Calculated properties

Calculations on BaCaAg2TeSF2 [Imm2] with DFT-PBEsol yield a unit cell volume (Z = 4) of 649.6 Å³.
With DFT-PBEsol, we obtain for TiMoN [I41md] a unit cell volume (Z = 4) of 141.8 Å³ and a volume per atom of 11.82 Å³.
With DFT-PBEsol, we obtain for CuCo2Ni [P3m1] a unit cell volume of 42.41 Å³ and a number of formula units Z of 1.
With DFT-r2SCAN, we obtain for ThFeP2 [Cccm] a unit cell volume (Z = 4) of 296.6 Å³.
With DFT-r2SCAN, we obtain for YAuZn4 [F-43m] a unit cell volume of 407.3 Å³, a number of atoms in the cell of 24 and a volume per atom of 16.97 Å³.
With DFT-r2SCAN, we obtain for CdZn3Se2Te2 [R3m] a unit cell volume (hexagonal axes) of 533.7 Å³ and a number of formula units Z of 3.
Calculations on CsHg2AuI6 [P1] with r²SCAN+rVV10 yield a unit cell volume of 403.7 Å³ and a number of formula units Z of 1.
Calculations on 2H-NbS2 with r²SCAN+rVV10 yield a unit cell volume of 117.1 Å³, a number of formula units Z of 2 and a volume per atom of 19.52 Å³.
Calculations on Ba3Al2Si2 [Immm] with vdW-DF-C09 yield a unit cell volume (Z = 2) of 426.0 Å³.
Calculations on CaFe2Al3 [P4/mmm] with SevenNet-0 (machine-learned potential) yield a unit cell volume (Z = 1) of 92.51 Å³.
With rVV10, we obtain for CBrN [R3m] a unit cell volume (hexagonal axes, 9 atoms) of 190.9 Å³ and a volume per atom of 21.21 Å³.
Calculations on GeNF [R-3m] with r²SCAN+rVV10 yield a unit cell volume (hexagonal axes, Z = 6) of 231.5 Å³.
Calculations on Li2Ag2TiS4 [C222] with WC yield a unit cell volume of 411.0 Å³, a number of atoms in the cell of 18 and a volume per atom of 22.83 Å³.
Calculations on La4BiAs2Te [Imma] with PET-OMat-S (machine-learned potential) yield a unit cell volume (32 atoms) of 1043 Å³ and a volume per atom of 32.60 Å³.
With r²SCAN+SOC, we obtain for SrAgIn [P-62m] a unit cell volume (9 atoms) of 244.2 Å³.
Calculations on Bi2OSe2 [Cmc21] with DFT-PBEsol yield a unit cell volume of 478.3 Å³, a number of formula units Z of 4 and a volume per atom of 23.92 Å³.
With DFT-r2SCAN, we obtain for Hg2SeTe [P3m1] a unit cell volume (8 atoms) of 260.2 Å³ and a volume per atom of 32.52 Å³.
With PET-MAD-S 1.6 (machine-learned potential), we obtain for SnGe7C4 [Cm] a unit cell volume of 381.7 Å³, a number of formula units Z of 2 and a volume per atom of 15.90 Å³.
Calculations on PtZrSnSe6 [P312] with r²SCAN+rVV10 yield a unit cell volume of 229.9 Å³ and a number of atoms in the cell of 9.
Calculations on TiWMoAl [F-43m] with PET-OMAD-S (machine-learned potential) yield a unit cell volume (Z = 4) of 244.4 Å³.
Calculations on La3AuAl3 [C2/m] with DFT-r2SCAN yield a unit cell volume (28 atoms) of 753.8 Å³.
Calculations on IrRhHgGa [F-43m] with PET-OMAD-S (machine-learned potential) yield a unit cell volume (Z = 4) of 242.4 Å³ and a volume per atom of 15.15 Å³.
With DFT-PBEsol, we obtain for TaBSi2 [P3m1] a unit cell volume of 54.32 Å³, a number of atoms in the cell of 4 and a volume per atom of 13.58 Å³.
With PET-OMat-S (machine-learned potential), we obtain for Mn3Fe5 [Cmm2] a unit cell volume of 180.2 Å³, a number of formula units Z of 2 and a volume per atom of 11.26 Å³.
Calculations on K2NiF4-type Ca2SiO4 [I4/mmm] with r²SCAN+U yield a unit cell volume of 148.1 Å³ and a number of atoms in the cell of 14.
With DFT-r2SCAN, we obtain for AcNiO3 [Pm-3m] a unit cell volume (5 atoms) of 59.00 Å³.
With r²SCAN+U, we obtain for FeSbO4 [I41md] a unit cell volume (24 atoms) of 266.2 Å³ and a volume per atom of 11.09 Å³.
Calculations on Ti3Co2Ga [P4/mmm] with DFT-r2SCAN yield a unit cell volume of 82.68 Å³ and a number of formula units Z of 1.
With r²SCAN+U+rVV10, we obtain for HgVCl3 [P-1] a unit cell volume of 261.9 Å³ and a number of formula units Z of 2.
With DFT-r2SCAN, we obtain for BaPt2In4 [Pnma] a unit cell volume of 681.5 Å³ and a number of formula units Z of 4.
With SevenNet-l3i5 (machine-learned potential), we obtain for CoNiW2As4 [P-3m1] a unit cell volume (Z = 1) of 122.2 Å³.
Calculations on GaAlS3 [Cm] with MACE-MPA-0 (machine-learned potential) yield a unit cell volume (20 atoms) of 393.0 Å³.